| Compound | Symmetry | Case | Theory | Result |
|---|---|---|---|---|
| Li2AgNiCl6 | P1 | - | r2SCAN+U | formation energy -1.2 eV per atom |
| NaLiNb2Te4 | P-3m1 | - | r2SCAN | mean atomic volume 24 Å3/atom |
| CaPd3Au2 | P6/mmm | - | r2SCAN | energy width ΔE of the hyperbolic window 0.00 eV; mean ε2 over 800–2500 nm (interband only, no Drude term) 28 |
| GdSc22CrTe12S24 | Pmm2 | - | r2SCAN+rVV10 | mean atomic volume 25 Å3/atom |
| Ca5Ag2Ga | I4/mcm | - | r2SCAN | mean ε2 over 800–2500 nm (interband only, no Drude term) 37 |
| bunsenite (NiO) | - | - | r2SCAN+U | magnetization 0.00 T; energy of the lowest non-ferromagnetic order relative to the ferromagnetic state -110 meV per magnetic atom |
| ordered In0.5Al0.5P0.25As0.75 | P3m1 | (10-10) biaxial strain, ε = +1.2% | PET-MAD-S 1.6 (machine-learned potential) | E_strain 3.037 meV/atom; mean in-plane stress (negative in compression) 1.550 GPa |
| AgPbMnBr6 | P312 | - | r2SCAN+U+rVV10 | mean atomic volume 30 Å3/atom |
| Mg2Co2AgZn5 | P4/mbm | neutral Co-site vacancy (VCo), cobalt chemical potential at its upper limit | r2SCAN | ΔEf -0.3 eV |
| Cs2PdI2Br4 | I4/mmm | (100) surface, ending in 2 Br over Cs2PdI2 | r2SCAN+rVV10 | mean of the two principal surface stresses (tension positive) 0.1 N/m |
| cubic double perovskite Sr2AlNbO6 | - | uniaxially strained by +3.6% along [111], zero transverse strain | AM05 | calculated minimum direct band gap 2.869 eV |
| Zr7O8N4 | P-1 | - | r2SCAN | 24 component of the elastic stiffness tensor in Voigt notation 12.4 GPa; 25 component of the elastic stiffness tensor in Voigt notation -4.5 GPa; 26 component of the elastic stiffness tensor in Voigt notation 20.8 GPa; 34 component of the elastic stiffness tensor in Voigt notation 37.8 GPa; 35 component of the elastic stiffness tensor in Voigt notation 7.7 GPa; 36 component of the elastic stiffness tensor in Voigt notation -17.1 GPa |